chalcopyrite ZnSnN2, substitutional Li on the Zn site (LiZn), host decomposition products as atomic reservoirs by r²SCAN with HSE06 band edges -> formation energy with Fermi level at valence band top (charge 0) 2.52 eV, formation energy with Fermi level at valence band top (charge -1) 2.57 eV
ZnInGaO4 [R3m], substitutional Li on the Zn site (LiZn), at the allowed chemical potentials that minimize its formation energy by r²SCAN with HSE06 band edges -> formation energy with Fermi level at valence band top (charge 0) 2.13 eV, formation energy with Fermi level at valence band top (charge -1) 2.94 eV
TaRuSb [F-43m], substitutional N on the Sb site (NSb), at the allowed chemical potentials that minimize its formation energy by r²SCAN with HSE06 band edges (remark: further charges may be stable) -> formation energy with Fermi level at valence band top (charge -2) 8.06 eV, formation energy with Fermi level at valence band top (charge -3) 9.09 eV, formation energy with Fermi level at valence band top (charge -4) 10.25 eV
Al3BC3 [P63cm], Si on Al's site, site 2a at 0 0 0, in the growth that favours it most by r²SCAN with HSE06 band edges -> formation energy with Fermi level at valence band top (charge +1) -0.65 eV
Ba2InGaO5 [Imma], substitutional Mg on the In site (MgIn), at the allowed chemical potentials that minimize its formation energy by r²SCAN with HSE06 band edges (remark: further charges may be stable) -> formation energy with Fermi level at valence band top (charge +1) 1.51 eV, formation energy with Fermi level at valence band top (charge -1) 1.61 eV
BaAg2SnSeS3 [P1], substitutional N on the S site (NS), Wyckoff 1a (0.17, 0.06, 0.51), at the chemical potential limit that most favors the defect by r²SCAN+rVV10 with HSE06 band edges -> formation energy with Fermi level at valence band top (charge 0) 3.59 eV, formation energy with Fermi level at valence band top (charge -1) 3.64 eV
α-BaZn2As2, Ba vacancy defect (VBa), at the allowed chemical potentials that minimize its formation energy by r²SCAN with HSE06 band edges -> formation energy with Fermi level at valence band top (charge 0) 0.73 eV, formation energy with Fermi level at valence band top (charge -1) 0.74 eV, formation energy with Fermi level at valence band top (charge -2) 0.78 eV
Na8GeAs4 [Fd-3m], Ge-on-Na antisite (GeNa), at (0.4, 0.12, 0.12), Wyckoff 48f, defect E_form minimized over allowed chemical potentials by r²SCAN with HSE06 band edges -> formation energy with Fermi level at valence band top (charge +1) -0.21 eV, formation energy with Fermi level at valence band top (charge 0) 0.47 eV
TaON [C2/m], substitutional W on the Ta site (WTa), Wyckoff position 4i (0.19, 0, 0.8), at the chemical potential limit that most favours the defect by r²SCAN with HSE06 band edges -> formation energy with Fermi level at valence band top (charge -1) 4.33 eV
TiSiO4 [F-43m], substitutional N on the O site (NO), at the allowed chemical potentials that minimize its formation energy by r²SCAN with HSE06 band edges -> formation energy with Fermi level at valence band top (charge +1) 1.41 eV, formation energy with Fermi level at valence band top (charge 0) 2.67 eV, formation energy with Fermi level at valence band top (charge -1) 5.71 eV
Cu2MgSnTe4 [I-4], Cu-on-Mg antisite (CuMg), at the allowed chemical potentials that minimize its formation energy by r²SCAN+rVV10 with HSE06 band edges -> formation energy with Fermi level at valence band top (charge 0) 0.31 eV, formation energy with Fermi level at valence band top (charge -1) 0.35 eV
CuGeAsS [R3m], substitutional O on the As site (OAs), at the allowed chemical potentials that minimize its formation energy by r²SCAN with HSE06 band edges -> formation energy with Fermi level at valence band top (charge -1) 2.42 eV